DFT results

Hg2SeS [P-4m2, no. 115]
functional: r2SCAN+rVV10
energy above hull: 38 meV/atom
cohesive energy: 2.03 eV/atom
states at Fermi level: 0.006 per eV per atom
unenhanced Sommerfeld coefficient: 0.052 mJ/(mol K²)
density: 7.80 g/cm³
formation energy with spin-orbit coupling: -0.222 eV/atom

Sr2BiAlS5 [Cmc21, no. 36]
functional: r2SCAN
vibrational entropy (50 K): 36.0 J/(mol K)
vibrational entropy (100 K): 104.4 J/(mol K)
vibrational entropy (200 K): 216.9 J/(mol K)
vibrational entropy (298 K): 296.1 J/(mol K)
vibrational entropy (600 K): 446.4 J/(mol K)
vibrational entropy (1000 K): 558.9 J/(mol K)